Crystal  Space group  Functional  Remark  Result
NaSbO2  C2/c  r²SCAN  -  unit cell volume (16 atoms) 247.1 Å³
InGaSe3  R3c, No. 161  MACE-MPA-0 (machine-learned potential)  -  unit cell volume (hexagonal axes) 738.2 Å³; number of atoms in the cell 30
PbSnSeTe  Pmm2, No. 25  PET-MAD-S 1.6 (machine-learned potential)  -  unit cell volume (Z = 2) 252.6 Å³; volume per atom 31.57 Å³
ScIn2AlN4  Cm, No. 8  PBEsol  -  unit cell volume 220.3 Å³; number of formula units Z 2; volume per atom 13.77 Å³
MgZnGeSe2S2  C2  SevenNet-l3i5 (machine-learned potential)  -  unit cell volume (14 atoms) 337.7 Å³; volume per atom 24.12 Å³
AlBNP  P-6m2, No. 187  MACE-MPA-0+D3(BJ) (machine-learned potential)  doubtful: it relaxed to a cell whose proportions differ from the given one's by over 8%  unit cell volume (4 atoms) 54.75 Å³
copper(II) phosphide (Cu3P2)  P-4m2, No. 115  MACE-MPA-0 (machine-learned potential)  -  unit cell volume 71.70 Å³; number of formula units Z 1
MnInSi  Pnma, No. 62  MACE-MPA-0 (machine-learned potential)  doubtful: it relaxed to a cell whose proportions differ from the given one's by over 8%  unit cell volume 201.5 Å³; number of atoms in the cell 12
Cs2Na3LiAsP  Pm, No. 6  LDA  -  unit cell volume 229.2 Å³; number of formula units Z 1
HgBiSb  C2/m, No. 12  r2SCAN+rVV10  -  unit cell volume (Z = 4) 363.1 Å³
LaYSiS5  P21/c  r2SCAN+rVV10  -  unit cell volume 761.3 Å³; number of atoms in the cell 32
Sc4C2SCl  R-3m  r²SCAN  -  unit cell volume (hexagonal axes) 373.4 Å³; number of atoms in the cell 24
β-tin-type InSb  I-4m2  r²SCAN  -  unit cell volume 110.4 Å³; number of formula units Z 2
Y8C3Te2  C2/m, No. 12  r²SCAN  -  unit cell volume 676.3 Å³; number of atoms in the cell 26
ScAg2In  Fm-3m  r2SCAN+rVV10  -  unit cell volume 301.4 Å³; number of atoms in the cell 16
Zn2CuAg  Imma, No. 74  HSE12  -  unit cell volume 235.7 Å³; number of atoms in the cell 16
Ni2RuWRe2O11F  P-1, No. 2  r²SCAN  -  unit cell volume 377.6 Å³; number of formula units Z 2
CaAl2Te4  I422, No. 97  BEEF-vdW  -  unit cell volume 462.9 Å³; number of formula units Z 2
KSc4Zr4Nb2C9F2  R3m, No. 160  r2SCAN+rVV10  -  unit cell volume (hexagonal axes) 848.8 Å³; number of atoms in the cell 66
Ir3Ru  Pm-3m, No. 221  N12  -  unit cell volume (Z = 1) 55.70 Å³
actinium nitride (AcN)  P63mc, No. 186  rSCAN  -  unit cell volume 99.58 Å³; number of atoms in the cell 4
SbCrF7  P21/m  PBE+U  -  unit cell volume (Z = 2) 251.3 Å³
LiCdScF6  P-31c, No. 163  r²SCAN  -  unit cell volume 226.3 Å³; number of atoms in the cell 18
In5Ga3Te8  C2, No. 5  SevenNet-l3i5 (machine-learned potential)  -  unit cell volume 1059 Å³; number of formula units Z 2; volume per atom 33.10 Å³
Rb2TaSCl5  I4mm  HSE06  -  unit cell volume (18 atoms) 543.2 Å³
Mg6S3Te2Se  P31m  PET-OMAD-S (machine-learned potential)  -  unit cell volume 316.2 Å³; number of formula units Z 1
PbSi3C2Ge2  Cmm2, No. 35  PET-OMAD-S (machine-learned potential)  -  unit cell volume 270.0 Å³; number of atoms in the cell 16
SiAsH  P21/m  r2SCAN+rVV10  -  unit cell volume (12 atoms) 231.5 Å³; volume per atom 19.29 Å³
InZrCu4  F-43m, No. 216  HISS  -  unit cell volume (Z = 4) 354.9 Å³
Ta3TiC4  Cmmm, No. 65  BLYP  -  unit cell volume 181.4 Å³; number of atoms in the cell 16; volume per atom 11.34 Å³
Cs2Zn2SnTe4  C2/m, No. 12  HSE06  -  unit cell volume (Z = 2) 659.5 Å³; volume per atom 36.64 Å³
RuFeS4  P2/m, No. 10  MACE-MPA-0 (machine-learned potential)  -  unit cell volume (6 atoms) 88.31 Å³; volume per atom 14.72 Å³